Calculated properties

| formula | space group | system | theory | remark | result |
|---|---|---|---|---|---|
| hexagonal LuAgO$_{2}$ (lutetium silver oxide) | P6$_{3}$/mmc | - | PBEsol+D3(BJ) | doubtful | orientationally averaged effective hole mass (harmonic average) 1.381 m0 |
| Sr2SnO4 | P42/ncm | +3.6% biaxial strain in the (001) plane | DFT-r2SCAN | - | orientationally averaged effective hole mass (harmonic average) 7.173 m0; mean in-plane normal stress in the tension-positive convention 5.697 GPa |
| monoclinic PdSnS$_{2}$Te | C2/m | - | r2SCAN+rVV10 | - | orientationally averaged effective hole mass (harmonic average) 0.742 m0 |
| carbon dioxide-III | - | under uniaxial strain of +2.4% in the [100] direction | r2SCAN-L | - | orientationally averaged effective hole mass (harmonic average) 3.527 m0 |
| K3InCl6 | R-3 | - | BLYP | doubtful | orientationally averaged effective hole mass (harmonic average) 7.109 m0 |
| orthorhombic Ca$_{2}$AlNO$_{2}$ | Cmc2$_{1}$ | - | r2SCAN+D3(BJ) | doubtful | orientationally averaged effective hole mass (harmonic average) 4.444 m0 |
| Li4Ta3NbO12 | Im-3m | - | vdW-DF2 | doubtful | orientationally averaged effective hole mass (harmonic average) 1.765 m0 |
| monoclinic Li$_{2}$SnGeS$_{4}$ | Cm | - | mBJ | - | orientationally averaged effective hole mass (harmonic average) 0.790 m0 |